Ga<sub>2</sub>Mn<sub>5</sub>B<sub>2</sub> (Cmce, no. 64) by r²SCAN → energy above hull 91 meV/atom, cohesive energy 4.03 eV/atom, states at Fermi level 0.32 per eV per atom, unenhanced Sommerfeld coefficient 6.84 mJ/(mol K²), density 7.00 g/cm³
Ga<sub>2</sub>Rh<sub>3</sub>Hf (P-3m1, no. 164) by r²SCAN → energy above hull 33 meV/atom, cohesive energy 5.59 eV/atom, states at Fermi level 0.73 per eV per atom, unenhanced Sommerfeld coefficient 10.32 mJ/(mol K²), density 11.77 g/cm³, formation energy with spin-orbit coupling -0.863 eV/atom
Ga<sub>4</sub>Zn<sub>2</sub>Ag (P1, no. 1) by r²SCAN → energy above hull 104 meV/atom, cohesive energy 2.37 eV/atom, states at Fermi level 0.30 per eV per atom, unenhanced Sommerfeld coefficient 4.90 mJ/(mol K²), density 7.01 g/cm³
Pd<sub>4</sub>TiHf<sub>2</sub>As<sub>4</sub> (Pm, no. 6) by r²SCAN → energy above hull 27 meV/atom, cohesive energy 4.91 eV/atom, states at Fermi level 0.12 per eV per atom, unenhanced Sommerfeld coefficient 3.1 mJ/(mol K²), density 9.70 g/cm³, formation energy with spin-orbit coupling -0.793 eV/atom
SnRu<sub>5</sub>Mg<sub>2</sub>Si<sub>2</sub> (P4/mbm, no. 127) by r²SCAN → energy above hull 75 meV/atom, cohesive energy 5.06 eV/atom, states at Fermi level 0.61 per eV per atom, unenhanced Sommerfeld coefficient 14.4 mJ/(mol K²), density 7.92 g/cm³, formation energy with spin-orbit coupling -0.305 eV/atom
Pd<sub>2</sub>La (Cmcm, no. 63) by r²SCAN → energy above hull 22 meV/atom, cohesive energy 4.88 eV/atom, states at Fermi level 0.43 per eV per atom, unenhanced Sommerfeld coefficient 3.03 mJ/(mol K²), density 9.18 g/cm³
CoTl<sub>2</sub>F<sub>6</sub> (C2/m, no. 12) by r²SCAN+U → energy above hull 160 meV/atom, states at Fermi level 0.25 per eV per atom, unenhanced Sommerfeld coefficient 5.40 mJ/(mol K²), density 7.70 g/cm³, formation energy with spin-orbit coupling -1.944 eV/atom
Pt<sub>4</sub>PdZr (C2/m, no. 12) by r²SCAN → energy above hull 92 meV/atom, cohesive energy 6.10 eV/atom, states at Fermi level 0.56 per eV per atom, unenhanced Sommerfeld coefficient 7.92 mJ/(mol K²), density 16.92 g/cm³, formation energy with spin-orbit coupling -0.651 eV/atom
CoFeY<sub>2</sub>Ge<sub>2</sub>C (Cm, no. 8) by r²SCAN → energy above hull 16 meV/atom, cohesive energy 5.32 eV/atom, states at Fermi level 0.40 per eV per atom, unenhanced Sommerfeld coefficient 6.65 mJ/(mol K²), density 6.56 g/cm³
Sr3Mg2Bi4 (C2/m) by r²SCAN+rVV10 → energy above hull 98 meV/atom, cohesive energy 2.96 eV/atom, states at Fermi level 0.59 per eV per atom, unenhanced Sommerfeld coefficient 12.51 mJ/(mol K²), density 6.39 g/cm³, formation energy with spin-orbit coupling -0.777 eV/atom
Ta4BC2 (Cmcm) by r²SCAN → energy above hull 74 meV/atom, cohesive energy 8.29 eV/atom, states at Fermi level 0.33 per eV per atom, unenhanced Sommerfeld coefficient 5.39 mJ/(mol K²), density 14.5 g/cm³, formation energy with spin-orbit coupling -0.692 eV/atom
Zr3Ga (I4/mmm) by r²SCAN → energy above hull 80 meV/atom, cohesive energy 5.29 eV/atom, states at Fermi level 0.83 per eV per atom, unenhanced Sommerfeld coefficient 7.84 mJ/(mol K²), density 6.86 g/cm³
SnTa<sub>8</sub> (I4/mmm, no. 139) by r²SCAN → energy above hull 60 meV/atom, cohesive energy 7.45 eV/atom, states at Fermi level 0.96 per eV per atom, unenhanced Sommerfeld coefficient 20.43 mJ/(mol K²), density 15.68 g/cm³, formation energy with spin-orbit coupling -0.020 eV/atom
Co<sub>7</sub>Ti<sub>6</sub> (R-3m, no. 166) by r²SCAN → energy above hull 152 meV/atom, cohesive energy 4.93 eV/atom, states at Fermi level 0.85 per eV per atom, unenhanced Sommerfeld coefficient 26.0 mJ/(mol K²), density 6.83 g/cm³
La2Y3Ru2 (C2/m) by r²SCAN → energy above hull 25 meV/atom, cohesive energy 4.97 eV/atom, states at Fermi level 0.73 per eV per atom, unenhanced Sommerfeld coefficient 12.04 mJ/(mol K²), density 6.31 g/cm³
AlCu<sub>6</sub>Mn (P-6m2, no. 187) by r²SCAN → energy above hull 25 meV/atom, cohesive energy 3.87 eV/atom, states at Fermi level 0.30 per eV per atom, unenhanced Sommerfeld coefficient 5.60 mJ/(mol K²), density 7.88 g/cm³
Zn<sub>4</sub>FeSc<sub>5</sub> (P4/mmm, no. 123) by r²SCAN → energy above hull 41 meV/atom, cohesive energy 3.38 eV/atom, states at Fermi level 0.84 per eV per atom, unenhanced Sommerfeld coefficient 19.7 mJ/(mol K²), density 4.97 g/cm³
Rh<sub>2</sub>Ni<sub>3</sub>Nb<sub>3</sub> (Pmmm, no. 47) by r²SCAN → energy above hull 75 meV/atom, cohesive energy 5.81 eV/atom, states at Fermi level 0.81 per eV per atom, unenhanced Sommerfeld coefficient 15.20 mJ/(mol K²), density 9.83 g/cm³
BiGaHf<sub>4</sub> (I422, no. 97) by r²SCAN → energy above hull 68 meV/atom, cohesive energy 5.39 eV/atom, states at Fermi level 0.33 per eV per atom, unenhanced Sommerfeld coefficient 4.62 mJ/(mol K²), density 12.89 g/cm³, formation energy with spin-orbit coupling -0.285 eV/atom
MgScGe (Pnma, no. 62) by r²SCAN → energy above hull 33 meV/atom, cohesive energy 3.81 eV/atom, states at Fermi level 0.53 per eV per atom, unenhanced Sommerfeld coefficient 3.72 mJ/(mol K²), density 4.02 g/cm³
FeCr<sub>2</sub> (P-1, no. 2) by r²SCAN → energy above hull 263 meV/atom, cohesive energy 3.62 eV/atom, states at Fermi level 0.55 per eV per atom, unenhanced Sommerfeld coefficient 3.90 mJ/(mol K²), density 6.86 g/cm³
Mn6Ge5 (C2/m) by r²SCAN → energy above hull 64 meV/atom, cohesive energy 3.63 eV/atom, states at Fermi level 0.45 per eV per atom, unenhanced Sommerfeld coefficient 11.7 mJ/(mol K²), density 7.02 g/cm³
Mn3Fe (I4/mmm) by r²SCAN → energy above hull 57 meV/atom, cohesive energy 3.53 eV/atom, states at Fermi level 0.50 per eV per atom, unenhanced Sommerfeld coefficient 4.72 mJ/(mol K²), density 6.86 g/cm³
Y6Pt2Te3S (C2/m) by r²SCAN+rVV10 → energy above hull 40 meV/atom, cohesive energy 5.68 eV/atom, states at Fermi level 0.49 per eV per atom, unenhanced Sommerfeld coefficient 14.0 mJ/(mol K²), density 7.00 g/cm³, formation energy with spin-orbit coupling -1.603 eV/atom